Simulation summary

According to r2SCAN+rVV10 with HSE06 band edges, P41212 SiO2(100) on P-4m2 AlInP2(100) [zincblende (110)] has a valence band offset of the film with respect to the substrate of -3.69 eV and a conduction band offset of the film with respect to the substrate of 1.68 eV.